Calculated properties

DFT (PBEsol) run on Rb2AuCl (P4/mmm) finished: elastic-constant Debye temperature TD = 148.4 K